Simulation summary

HSE06 predicts that InAlSb2 (#115) has a high-frequency dielectric constant ε∞ of 11.4, a n of 3.38, a double refraction of 0.003, a reflectance in the transparent region below the gap of 0.296 and an electronic polarisability of 23.6 Å³ per formula unit.

r2SCAN+U+rVV10 predicts that Cs5RbZnCoO5 (#8) has an out-of-plane hole effective mass (⊥ ab) of 31 m_e and a hole mass along the b-axis of 37 m_e.

r2SCAN predicts that barium aluminum tantalate (#225) has an εs of 24.3.

HSE06+SOC predicts that hole-type charge carriers in CuIn2AsTe2 (#119) has a highest power factor normalised by the relaxation time at 600 K of 15 ×10¹⁰ W/(m K² s) and a highest power factor normalised by the relaxation time at 900 K of 28 ×10¹⁰ W/(m K² s).